Compound & Space group & Method & Remark & Result \\
\hline
monolayer ZrSe3 on TaC(100) & - & r2SCAN+rVV10 & the sheet didn't stay whole & unrelaxed work of separation W$_{sep}$ 1.403 J/m^2; monolayer–substrate separation 2.877 Å; contact work function 3.632 eV; change in E$_{vac}$ after adding the 2D layer 1.352 eV \\
RbNiFeF$_{6}$ & No. 149 & r2SCAN+U shifted to the HSE06 gap & - & long-wavelength refractive index 1.45; optical permittivity ε$_{opt}$ 2.11; refractive index n (λ = 589 nm) 1.47; optical birefringence (λ → ∞) 0.023; Δn(589 nm) 0.026; Abbe number 49 \\
ZrAgZnSn & No. 47 & DFT-r2SCAN & - & reflectance trough wavelength 670 nm; reflectivity at the dip 47 % \\
MgZn$_{6}$Ga$_{12}$ & No. 148 & DFT-r2SCAN & - & volume-normalized absorption cross section of a small nanosphere in water (400–700 nm) 6.0 μm²/μm³; volume-normalized absorption cross section of a small nanosphere in water (700–1350 nm) 1.3 μm²/μm³ \\
La2CuCoO6 & R-3 & r2SCAN+U & - & magnetic moment 0.20 μB/atom \\
Y$_{4}$GaTe$_{2}$S & No. 10 & r2SCAN+rVV10 & - & ε″ (interband, 0.5 eV) 9.5; ε″ (interband, 0.75 eV) 15; ε″ (interband, 1 eV) 18; ε″ (interband, 1.25 eV) 13; ε″ (interband, 1.5 eV) 12; ε″ (interband, 2 eV) 7.8 \\
MoCr$_{3}$N & No. 221 & DFT-r2SCAN & - & real part ε$_{1}$ of the complex permittivity for 633 nm light -4.1; ε$_{2}$ at 633 nm 29 \\
MgCo$_{4}$In$_{6}$ & No. 121 & DFT-r2SCAN & - & magnitude of e²qQ/h at the Co site 14.5 MHz; highest Co NQR frequency 2.81 MHz \\